Simulation summary

Crystal; Space group; Method; Result
CdZnHg2STe3; Amm2; HSE06; "unit cell volume 497.3 Å³; number of atoms in the cell 16"
tetragonal ScTiNi2Be18Si4; I4/mcm; r2SCAN; "unit-cell volume 1008 Å³; number of atoms in the cell 104; volume per atom 9.690 Å³"